DFT results

Task: estimate the r²SCAN result for TaRhCu [Imm2].
Answer: interband ε2 (3 eV) 23 and interband ε2 (5 eV) 13